- InLi<sub>2</sub>Mg (Fm-3m): DFT (r2SCAN) total e–ph coupling constant 0.38, relative contribution of the three lowest phonon branches to λ 51 %, superconducting critical temperature T<sub>c</sub> 0.17 K, T<sub>c</sub> (anisotropic) 0.18 K, McMillan superconducting critical temperature 0.21 K, superconducting transition temperature from the Allen–Dynes formula 0.21 K
- Zn<sub>x</sub>Cd<sub>1−x</sub>Se (x = 0.5)/Hg<sub>0.1875</sub>Cd<sub>0.8125</sub>S<sub>0.875</sub>Se<sub>0.125</sub> heterostructure (substrate: InP(110)): HSE06 + spin-orbit coupling conduction band offset of Hg<sub>0.1875</sub>Cd<sub>0.8125</sub>S<sub>0.875</sub>Se<sub>0.125</sub> with respect to Zn<sub>0.5</sub>Cd<sub>0.5</sub>Se -0.443 eV, valence band offset of Zn<sub>0.5</sub>Cd<sub>0.5</sub>Se with respect to Hg<sub>0.1875</sub>Cd<sub>0.8125</sub>S<sub>0.875</sub>Se<sub>0.125</sub> 0.313 eV, theoretical energy gap of Zn<sub>0.5</sub>Cd<sub>0.5</sub>Se 1.748 eV, theoretical energy gap of Hg<sub>0.1875</sub>Cd<sub>0.8125</sub>S<sub>0.875</sub>Se<sub>0.125</sub> 1.618 eV
- Mg4RhIrIn2 (P-6m2): DFT (r2SCAN) imaginary dielectric function ε<sub>2</sub> (interband only) at 3 eV 8.1, imaginary dielectric function ε<sub>2</sub> (interband only) at 5 eV 5.5
- Cl<sub>6</sub>InLi<sub>2</sub>Na (R3), -2.4% isotropic strain within the (10-10) plane: GW (G0W0 from HSE06) theoretical smallest valence-to-conduction band gap at the same k-point 6.815 eV
- ordered InTe<sub>0.5</sub>Se<sub>0.5</sub> (P-6m2), vacancy on the Se sublattice (V<sub>Se</sub>), growth conditions most conducive to defect formation: r2SCAN+rVV10 with HSE06 band edges formation energy E<sub>f</sub> of the defect with charge +1 for a Fermi level at the top of the valence band 1.97 eV, formation energy E<sub>f</sub> of the defect with charge 0 for a Fermi level at the top of the valence band 1.60 eV, formation energy E<sub>f</sub> of the defect with charge -1 for a Fermi level at the top of the valence band 2.22 eV
- Ba<sub>2</sub>HfO<sub>6</sub>Pd (Fm-3m): DFT (r2SCAN) large-polaron binding energy for holes 202 meV, electron Fröhlich polaron binding energy 87 meV
- C<sub>8</sub>H<sub>14</sub>N<sub>2</sub>O<sub>9</sub> (P2<sub>1</sub>): r2SCAN+rVV10 C 2p PDOS per atom integrated over occupied states 2.3, occupied C 2p band center relative to the valence band maximum -5.45 eV, H 1s PDOS per atom integrated over occupied states 0.5, occupied H 1s band center relative to the valence band maximum -6.28 eV, O 2p PDOS per atom integrated over occupied states 4.7, occupied O 2p band center relative to the valence band maximum -3.30 eV
- manganotapiolite (manganese(II) tantalate), at T = 600 K: r2SCAN+U lattice thermal conductivity along the a axis 3.4 W m-1 K-1, lattice thermal conductivity along the b axis 3.4 W m-1 K-1, LTC along the c-axis 3.1 W m-1 K-1
- BaGeLi<sub>2</sub>SSe<sub>3</sub> (P1): SevenNet-l3i5+D3(BJ) (machine-learned potential) Hill shear modulus 16.53 GPa, Hill-averaged Young's modulus 43.26 GPa, VRH Poisson's ratio 0.309, polycrystalline P-wave velocity 3.768 km s⁻¹, polycrystalline transverse sound velocity 1.982 km s⁻¹, Θ<sub>D</sub> (elastic) 227.8 K
- CsF<sub>6</sub>MgPd (Imma): DFT (r2SCAN) magnetic moment per atom 0.00 μ_B/atom
- CaRh<sub>3</sub>SiSn (P-6m2): DFT (r2SCAN) Ca 3d contribution to N(E<sub>F</sub>) in states per eV per Ca atom 0.11, Rh 4d contribution to N(E<sub>F</sub>) in states per eV per Rh atom 0.35, Sn 5s contribution to N(E<sub>F</sub>) in states per eV per Sn atom 0.022, Sn 5p contribution to N(E<sub>F</sub>) in states per eV per Sn atom 0.24, Si 3p contribution to N(E<sub>F</sub>) in states per eV per Si atom 0.20
- In<sub>5</sub>S<sub>6</sub>Tl (P2<sub>1</sub>/m): r2SCAN+rVV10 shear modulus 20.3 GPa, elastic modulus 52.3 GPa, ν 0.29, crystallographic density D<sub>x</sub> 5.36 g/cc, hydrostatic bulk modulus 40.1 GPa, universal anisotropic index 0.64